Simulation summary

Calculations on C$_{16}$H$_{22}$Fe$_3$N$_2$O$_{20}$P$_4$ (P$\bar{1}$, No. 2) with r²SCAN+rVV10 yield a slope of ln(magnetic moment) vs. ln(volume) of -0.11 and a bulk modulus under hydrostatic loading of 22.5 GPa. Calculations on the Nd$_{Mg}$ defect in LiNbO3-type MgSnO$_3$ (optimal growth conditions for forming the defect) with r²SCAN with HSE06 band edges yield a defect formation energy at the valence band maximum (q = +1) of -1.42 eV and a defect formation energy at the valence band maximum (q = 0) of 2.68 eV. With r²SCAN+rVV10, we obtain for I41/amd TiO2(112) on I4/mmm BaO2(001) a W$_{sep}$ of 0.61 J m⁻², a closest atomic contact across the interface of 2.75 angstrom and an interfacial dipole of 0.76 eV. With r²SCAN+U, we obtain for CaMn(SO4)2 (P-3m1) an average atomic basin volume of calcium from Bader analysis of 12.3 Å³, an average atomic basin volume of manganese from Bader analysis of 10.4 Å³, an average atomic basin volume of sulfur from Bader analysis of 3.3 Å³ and an average atomic basin volume of oxygen from Bader analysis of 15.3 Å³. Calculations on Hf$_3$SiN (Cmcm, No. 63) with PET-MAD-S 1.6 (machine-learned potential) yield a wavenumber of the lowest-lying optical phonon at the Brillouin zone centre (negative if imaginary) of 94.70 cm^-1. Calculations on C$_5$H$_7$Br$_2$ClN$_2$O (P2$_1$/c, No. 14) with r²SCAN+rVV10 yield a formation energy from the elements of -0.30 eV/atom. With r2SCAN, we obtain for Co2MnO5(OH) (Cm) a ρ$_{calc}$ of 5.37 g/cm³, an energy relative to competing phases of 18 meV per atom and a cohesive energy E$_c$ of 4.62 eV/atom. With r2SCAN, we obtain for Am(BH$_4$)$_2$ (Fdd2, No. 43) an atomic volume of 10.2 Å^3/atom.